Computed values

| crystal | symmetry | theory | result |
|---|---|---|---|
| NiPtBi₄ | P2₁/c, #14 | r²SCAN+rVV10 | field gradient Vzz (Ni) -2.20 ×10²¹ V/m²; field gradient's asymmetry (Ni) 0.17; quadrupole coupling size (Ni) 8.61 MHz; highest NQR line (Ni) 4.32 MHz |
| Au3Sn2Ge | Cmc21 | r2SCAN | field gradient Vzz (Sn) 7.38 ×10²¹ V/m²; field gradient's asymmetry (Sn) 0.97; field gradient Vzz (Ge) -6.66 ×10²¹ V/m²; field gradient's asymmetry (Ge) 0.38; quadrupole coupling size (Ge) 31.6 MHz; highest NQR line (Ge) 5.20 MHz |
| BaIn2Se4 | I422 | r²SCAN+rVV10 | field gradient Vzz (Ba) 1.69 ×10²¹ V/m²; field gradient's asymmetry (Ba) 0.00; quadrupole coupling size (Ba) 9.64 MHz; highest NQR line (Ba) 4.82 MHz; field gradient Vzz (In) -3.10 ×10²¹ V/m²; field gradient's asymmetry (In) 0.37 |
| Tl2Np3TeO12 | P-1 | r²SCAN+U | field gradient Vzz (Tl) -15.4 ×10²¹ V/m²; field gradient's asymmetry (Tl) 0.43; field gradient Vzz (Te) 8.61 ×10²¹ V/m²; field gradient's asymmetry (Te) 0.34 |
| Np2I8Br | P1 | r²SCAN+rVV10 | field gradient Vzz (Br) 21.6 ×10²¹ V/m²; field gradient's asymmetry (Br) 0.23; quadrupole coupling size (Br) 161 MHz; highest NQR line (Br) 81.2 MHz |
| Ca4PdGe | C2/c | r2SCAN | field gradient Vzz (Pd) 10.5 ×10²¹ V/m²; field gradient's asymmetry (Pd) 0.41; quadrupole coupling size (Pd) 167 MHz; highest NQR line (Pd) 48.5 MHz; field gradient Vzz (Ge) 6.00 ×10²¹ V/m²; field gradient's asymmetry (Ge) 0.11 |
| BaP₁₀ | Cmc2₁, #36 | r2SCAN | field gradient Vzz (Ba) 4.35 ×10²¹ V/m²; field gradient's asymmetry (Ba) 0.31; quadrupole coupling size (Ba) 24.8 MHz; highest NQR line (Ba) 12.6 MHz |
| Nb₉O₂₁(AsO₄) | C2, #5 | r2SCAN | field gradient Vzz (As) 4.68 ×10²¹ V/m²; field gradient's asymmetry (As) 0.00; quadrupole coupling size (As) 35.2 MHz; highest NQR line (As) 17.6 MHz |
| NaInCl₂F₂ | P2/c, #13 | r2SCAN | field gradient Vzz (F) 9.63 ×10²¹ V/m²; field gradient's asymmetry (F) 0.25 |
| C₇H₅BrO₂ | P2₁/c, #14 | r²SCAN+rVV10 | field gradient Vzz (Br) 73.5 ×10²¹ V/m²; field gradient's asymmetry (Br) 0.11; quadrupole coupling size (Br) 549 MHz; highest NQR line (Br) 275 MHz |
| CuMgMn₃O₈ | Cm, #8 | r²SCAN+U | field gradient Vzz (Cu) -18.6 ×10²¹ V/m²; field gradient's asymmetry (Cu) 0.22; quadrupole coupling size (Cu) 99.1 MHz; highest NQR line (Cu) 49.9 MHz; field gradient Vzz (Mg) -0.41 ×10²¹ V/m²; field gradient's asymmetry (Mg) 0.21 |
| Sr₂Au₆ZnSi | R3̄m, #166 | r2SCAN | field gradient Vzz (Sr) -0.80 ×10²¹ V/m²; field gradient's asymmetry (Sr) 0.17; quadrupole coupling size (Sr) 5.86 MHz; highest NQR line (Sr) 0.975 MHz; field gradient Vzz (Zn) -5.89 ×10²¹ V/m²; field gradient's asymmetry (Zn) 0.01 |
| Mg₅PdAu₆ | Immm, #71 | r2SCAN | field gradient Vzz (Pd) 1.15 ×10²¹ V/m²; field gradient's asymmetry (Pd) 0.66; quadrupole coupling size (Pd) 18.3 MHz; highest NQR line (Pd) 5.12 MHz |
| KSeO₃F | P3̄m1, #164 | r2SCAN | field gradient Vzz (Se) 20.2 ×10²¹ V/m²; field gradient's asymmetry (Se) 0.00; field gradient Vzz (O) 18.1 ×10²¹ V/m²; field gradient's asymmetry (O) 0.23; quadrupole coupling size (O) 11.2 MHz; highest NQR line (O) 3.32 MHz |
| Rb₂Tl₃I₅ | C2/m, #12 | r²SCAN+rVV10 | field gradient Vzz (Rb) -0.34 ×10²¹ V/m²; field gradient's asymmetry (Rb) 0.73; quadrupole coupling size (Rb) 1.10 MHz; highest NQR line (Rb) 0.598 MHz |
| La₂Ag₃Al₄Sn | P4̄m2, #115 | r2SCAN | field gradient Vzz (La) 7.22 ×10²¹ V/m²; field gradient's asymmetry (La) 0.72; quadrupole coupling size (La) 36.0 MHz; highest NQR line (La) 7.28 MHz; field gradient Vzz (Sn) -10.6 ×10²¹ V/m²; field gradient's asymmetry (Sn) 0.00 |